DFT results

SnTe2 (Ibam) by r2SCAN+rVV10 => cell volume per atom 39.3 A^3/atom
WRuO4 (Cmm2) by r2SCAN+rVV10 => cell volume per atom 10.8 A^3/atom